{"compound": "Hf2TiAlN", "space_group": "#123", "method": "r²SCAN", "energy above the ground-state hull [meV per atom]": 110, "cohesive energy (E_coh) [eV per atom]": 6.11, "density of states at the Fermi energy [per eV per atom]": 0.29, "band-structure Sommerfeld coefficient γ_band [mJ/(mol K²)]": 3.40, "ρ [g/cm^3]": 9.32, "formation enthalpy with spin-orbit coupling [eV per atom]": -0.954}
{"compound": "ScGaGe2", "space_group": "#139", "method": "r²SCAN", "energy above the ground-state hull [meV per atom]": 147, "cohesive energy (E_coh) [eV per atom]": 3.98, "density of states at the Fermi energy [per eV per atom]": 0.32, "band-structure Sommerfeld coefficient γ_band [mJ/(mol K²)]": 3.04, "ρ [g/cm^3]": 6.12}
{"compound": "Sr2Pt4Zn3Ge", "space_group": "#115", "method": "r²SCAN", "energy above the ground-state hull [meV per atom]": 50, "cohesive energy (E_coh) [eV per atom]": 4.23, "density of states at the Fermi energy [per eV per atom]": 0.42, "band-structure Sommerfeld coefficient γ_band [mJ/(mol K²)]": 9.9, "ρ [g/cm^3]": 10.42, "formation enthalpy with spin-orbit coupling [eV per atom]": -0.742}
{"compound": "Pa4OsRh3", "space_group": "#25", "method": "r²SCAN", "energy above the ground-state hull [meV per atom]": 5, "cohesive energy (E_coh) [eV per atom]": 6.95, "density of states at the Fermi energy [per eV per atom]": 1.11, "band-structure Sommerfeld coefficient γ_band [mJ/(mol K²)]": 20.96, "ρ [g/cm^3]": 13.94, "formation enthalpy with spin-orbit coupling [eV per atom]": -0.758}
{"compound": "MgTaB4", "space_group": "#71", "method": "r²SCAN", "energy above the ground-state hull [meV per atom]": 37, "cohesive energy (E_coh) [eV per atom]": 6.25, "density of states at the Fermi energy [per eV per atom]": 0.17, "band-structure Sommerfeld coefficient γ_band [mJ/(mol K²)]": 2.40, "ρ [g/cm^3]": 7.51, "formation enthalpy with spin-orbit coupling [eV per atom]": -0.504}
{"compound": "MgV4Rh5", "space_group": "P4/mmm", "method": "r²SCAN", "energy above the ground-state hull [meV per atom]": 49, "cohesive energy (E_coh) [eV per atom]": 5.19, "density of states at the Fermi energy [per eV per atom]": 0.77, "band-structure Sommerfeld coefficient γ_band [mJ/(mol K²)]": 18.2, "ρ [g/cm^3]": 8.88}
{"compound": "Sr3Sn2", "space_group": "P4/mbm", "method": "r²SCAN", "energy above the ground-state hull [meV per atom]": 73, "cohesive energy (E_coh) [eV per atom]": 3.08, "density of states at the Fermi energy [per eV per atom]": 0.59, "band-structure Sommerfeld coefficient γ_band [mJ/(mol K²)]": 6.95, "ρ [g/cm^3]": 4.45, "formation enthalpy with spin-orbit coupling [eV per atom]": -0.700}
{"compound": "TiTa2Nb", "space_group": "#123", "method": "r²SCAN", "energy above the ground-state hull [meV per atom]": 58, "cohesive energy (E_coh) [eV per atom]": 6.70, "density of states at the Fermi energy [per eV per atom]": 1.35, "band-structure Sommerfeld coefficient γ_band [mJ/(mol K²)]": 12.72, "ρ [g/cm^3]": 11.74, "formation enthalpy with spin-orbit coupling [eV per atom]": 0.045}
{"compound": "MgFeRhIr", "space_group": "#216", "method": "r²SCAN", "energy above the ground-state hull [meV per atom]": 14, "cohesive energy (E_coh) [eV per atom]": 5.08, "density of states at the Fermi energy [per eV per atom]": 0.36, "band-structure Sommerfeld coefficient γ_band [mJ/(mol K²)]": 3.44, "ρ [g/cm^3]": 11.21, "formation enthalpy with spin-orbit coupling [eV per atom]": -0.333}
{"compound": "Rb2CePaTe4", "space_group": "#10", "method": "r2SCAN+rVV10", "energy above the ground-state hull [meV per atom]": 16, "cohesive energy (E_coh) [eV per atom]": 4.25, "density of states at the Fermi energy [per eV per atom]": 0.29, "band-structure Sommerfeld coefficient γ_band [mJ/(mol K²)]": 5.44, "ρ [g/cm^3]": 5.63, "formation enthalpy with spin-orbit coupling [eV per atom]": -1.375}
{"compound": "Sc2Pt2In3Ge", "space_group": "#8", "method": "r²SCAN", "energy above the ground-state hull [meV per atom]": 84, "cohesive energy (E_coh) [eV per atom]": 4.57, "density of states at the Fermi energy [per eV per atom]": 0.25, "band-structure Sommerfeld coefficient γ_band [mJ/(mol K²)]": 4.64, "ρ [g/cm^3]": 9.47, "formation enthalpy with spin-orbit coupling [eV per atom]": -0.749}
{"compound": "TiVCu4Zn2", "space_group": "#123", "method": "r²SCAN", "energy above the ground-state hull [meV per atom]": 54, "cohesive energy (E_coh) [eV per atom]": 3.56, "density of states at the Fermi energy [per eV per atom]": 0.44, "band-structure Sommerfeld coefficient γ_band [mJ/(mol K²)]": 8.24, "ρ [g/cm^3]": 7.81}
{"compound": "Sr2Ir3PtSn4", "space_group": "P-4m2", "method": "r²SCAN", "energy above the ground-state hull [meV per atom]": 30, "cohesive energy (E_coh) [eV per atom]": 4.95, "density of states at the Fermi energy [per eV per atom]": 0.67, "band-structure Sommerfeld coefficient γ_band [mJ/(mol K²)]": 15.7, "ρ [g/cm^3]": 10.5, "formation enthalpy with spin-orbit coupling [eV per atom]": -0.557}
{"compound": "SrAg6Ga4", "space_group": "#187", "method": "r²SCAN", "energy above the ground-state hull [meV per atom]": 71, "cohesive energy (E_coh) [eV per atom]": 2.91, "density of states at the Fermi energy [per eV per atom]": 0.36, "band-structure Sommerfeld coefficient γ_band [mJ/(mol K²)]": 9.2, "ρ [g/cm^3]": 8.00}
{"compound": "AgSb5", "space_group": "#65", "method": "r2SCAN+rVV10", "energy above the ground-state hull [meV per atom]": 103, "cohesive energy (E_coh) [eV per atom]": 2.75, "density of states at the Fermi energy [per eV per atom]": 0.37, "band-structure Sommerfeld coefficient γ_band [mJ/(mol K²)]": 5.22, "ρ [g/cm^3]": 7.26, "formation enthalpy with spin-orbit coupling [eV per atom]": 0.105}
{"compound": "Ag2CuF4", "space_group": "Cmmm", "method": "r²SCAN", "energy above the ground-state hull [meV per atom]": 113, "cohesive energy (E_coh) [eV per atom]": 3.23, "density of states at the Fermi energy [per eV per atom]": 0.30, "band-structure Sommerfeld coefficient γ_band [mJ/(mol K²)]": 4.90, "ρ [g/cm^3]": 6.35}
{"compound": "SrNi2AsN", "space_group": "Cmcm", "method": "r²SCAN", "energy above the ground-state hull [meV per atom]": 71, "cohesive energy (E_coh) [eV per atom]": 4.27, "density of states at the Fermi energy [per eV per atom]": 0.45, "band-structure Sommerfeld coefficient γ_band [mJ/(mol K²)]": 5.30, "ρ [g/cm^3]": 6.60}
{"compound": "VFe2Zn", "space_group": "#123", "method": "r²SCAN", "energy above the ground-state hull [meV per atom]": 121, "cohesive energy (E_coh) [eV per atom]": 3.86, "density of states at the Fermi energy [per eV per atom]": 0.51, "band-structure Sommerfeld coefficient γ_band [mJ/(mol K²)]": 4.80, "ρ [g/cm^3]": 7.59}
{"compound": "CaLa4Al5", "space_group": "#123", "method": "r²SCAN", "energy above the ground-state hull [meV per atom]": 112, "cohesive energy (E_coh) [eV per atom]": 3.91, "density of states at the Fermi energy [per eV per atom]": 0.56, "band-structure Sommerfeld coefficient γ_band [mJ/(mol K²)]": 13.1, "ρ [g/cm^3]": 4.45}
{"compound": "La4PtTe2S", "space_group": "#10", "method": "r2SCAN+rVV10", "energy above the ground-state hull [meV per atom]": 29, "cohesive energy (E_coh) [eV per atom]": 5.71, "density of states at the Fermi energy [per eV per atom]": 0.58, "band-structure Sommerfeld coefficient γ_band [mJ/(mol K²)]": 10.96, "ρ [g/cm^3]": 7.12, "formation enthalpy with spin-orbit coupling [eV per atom]": -1.811}
{"compound": "V3SnN", "space_group": "#63", "method": "r²SCAN", "energy above the ground-state hull [meV per atom]": 104, "cohesive energy (E_coh) [eV per atom]": 5.02, "density of states at the Fermi energy [per eV per atom]": 0.48, "band-structure Sommerfeld coefficient γ_band [mJ/(mol K²)]": 5.60, "ρ [g/cm^3]": 6.88, "formation enthalpy with spin-orbit coupling [eV per atom]": -0.604}
{"compound": "CaPt2Al2", "space_group": "P4/nmm", "method": "r²SCAN", "energy above the ground-state hull [meV per atom]": 6, "cohesive energy (E_coh) [eV per atom]": 5.23, "density of states at the Fermi energy [per eV per atom]": 0.48, "band-structure Sommerfeld coefficient γ_band [mJ/(mol K²)]": 5.70, "ρ [g/cm^3]": 8.71, "formation enthalpy with spin-orbit coupling [eV per atom]": -1.085}
{"compound": "Ni2PtSi", "space_group": "#69", "method": "r²SCAN", "energy above the ground-state hull [meV per atom]": 51, "cohesive energy (E_coh) [eV per atom]": 5.37, "density of states at the Fermi energy [per eV per atom]": 0.30, "band-structure Sommerfeld coefficient γ_band [mJ/(mol K²)]": 2.80, "ρ [g/cm^3]": 11.88, "formation enthalpy with spin-orbit coupling [eV per atom]": -0.452}
{"compound": "Tl2MgRh3F12", "space_group": "#166", "method": "r²SCAN", "energy above the ground-state hull [meV per atom]": 51, "cohesive energy (E_coh) [eV per atom]": 3.94, "density of states at the Fermi energy [per eV per atom]": 0.25, "band-structure Sommerfeld coefficient γ_band [mJ/(mol K²)]": 10.6, "ρ [g/cm^3]": 5.65, "formation enthalpy with spin-orbit coupling [eV per atom]": -2.102}
{"compound": "UVN2", "space_group": "#62", "method": "r²SCAN", "energy above the ground-state hull [meV per atom]": 0.0, "cohesive energy (E_coh) [eV per atom]": 6.41, "density of states at the Fermi energy [per eV per atom]": 0.36, "band-structure Sommerfeld coefficient γ_band [mJ/(mol K²)]": 3.40, "ρ [g/cm^3]": 11.4, "formation enthalpy with spin-orbit coupling [eV per atom]": -1.516}
{"compound": "Sc2Sn", "space_group": "#62", "method": "r²SCAN", "energy above the ground-state hull [meV per atom]": 43, "cohesive energy (E_coh) [eV per atom]": 4.40, "density of states at the Fermi energy [per eV per atom]": 0.71, "band-structure Sommerfeld coefficient γ_band [mJ/(mol K²)]": 5.01, "ρ [g/cm^3]": 5.02, "formation enthalpy with spin-orbit coupling [eV per atom]": -0.630}
{"compound": "BaPd2GaSn", "space_group": "#129", "method": "r²SCAN", "energy above the ground-state hull [meV per atom]": 46, "cohesive energy (E_coh) [eV per atom]": 3.99, "density of states at the Fermi energy [per eV per atom]": 0.40, "band-structure Sommerfeld coefficient γ_band [mJ/(mol K²)]": 4.70, "ρ [g/cm^3]": 7.87, "formation enthalpy with spin-orbit coupling [eV per atom]": -0.716}
{"compound": "Ca2NiRh3Ge4", "space_group": "#115", "method": "r²SCAN", "energy above the ground-state hull [meV per atom]": 106, "cohesive energy (E_coh) [eV per atom]": 4.75, "density of states at the Fermi energy [per eV per atom]": 0.58, "band-structure Sommerfeld coefficient γ_band [mJ/(mol K²)]": 13.6, "ρ [g/cm^3]": 6.99}
{"compound": "MoNi2Rh", "space_group": "#25", "method": "r²SCAN", "energy above the ground-state hull [meV per atom]": 32, "cohesive energy (E_coh) [eV per atom]": 5.20, "density of states at the Fermi energy [per eV per atom]": 0.69, "band-structure Sommerfeld coefficient γ_band [mJ/(mol K²)]": 6.52, "ρ [g/cm^3]": 10.5}
{"compound": "Sc4Rh3Al16", "space_group": "P4/mmm", "method": "r²SCAN", "energy above the ground-state hull [meV per atom]": 40, "cohesive energy (E_coh) [eV per atom]": 4.56, "density of states at the Fermi energy [per eV per atom]": 0.27, "band-structure Sommerfeld coefficient γ_band [mJ/(mol K²)]": 14.5, "ρ [g/cm^3]": 3.90}
{"compound": "LaAuZn11", "space_group": "#12", "method": "r²SCAN", "energy above the ground-state hull [meV per atom]": 52, "cohesive energy (E_coh) [eV per atom]": 2.06, "density of states at the Fermi energy [per eV per atom]": 0.25, "band-structure Sommerfeld coefficient γ_band [mJ/(mol K²)]": 7.5, "ρ [g/cm^3]": 8.37, "formation enthalpy with spin-orbit coupling [eV per atom]": -0.250}
{"compound": "Zr2AlN", "space_group": "#166", "method": "r²SCAN", "energy above the ground-state hull [meV per atom]": 112, "cohesive energy (E_coh) [eV per atom]": 6.09, "density of states at the Fermi energy [per eV per atom]": 0.36, "band-structure Sommerfeld coefficient γ_band [mJ/(mol K²)]": 3.36, "ρ [g/cm^3]": 5.65}